Calculated properties

Formula, Symmetry, Functional, Result
InGaSb2, "R3m, no. 160", DFT (LDA), cell volume V (hexagonal axes) 738.6 Å³; number of formula units Z 6; volume per atom 30.77 Å³
InAlO3, "R3m, no. 160", r2SCAN+rVV10, cell volume (hexagonal axes) 162.4 Å³; number of atoms in the cell 15; volume per atom 10.83 Å³
Lu7Y8MnO16(O2)8, "P1, no. 1", DFT (r2SCAN), unit-cell volume 596.6 Å³; number of formula units Z 1
SrScAlTiO6, "R3, no. 146", DFT (r2SCAN), "cell volume (hexagonal axes, 30 atoms) 325.5 Å³"
K2Na2Ag2SbBi, "Pm, no. 6", BEEF-vdW, cell volume V 264.0 Å³; number of atoms in the cell 8
Al3P2As, Imm2, PBEsol+D3, cell volume V 254.7 Å³; number of atoms in the cell 12
CePt2Al3, "P6/mmm, no. 191", SevenNet-0 (machine-learned potential), conventional cell volume 109.2 Å³; number of formula units Z 1
As2SeS2O2, "C2/c, no. 15", r2SCAN+D3(BJ), unit-cell volume (28 atoms) 537.2 Å³